We ran r²SCAN+SOC on n-type conduction in PtCa4O6 (space group R-3c) and found that its peak τ-scaled power factor σS²/τ at 300 K is 19 ×10¹⁰ W/(m K² s), its peak τ-scaled power factor σS²/τ at 600 K is 32 ×10¹⁰ W/(m K² s) and its peak τ-scaled power factor σS²/τ at 900 K is 34 ×10¹⁰ W/(m K² s).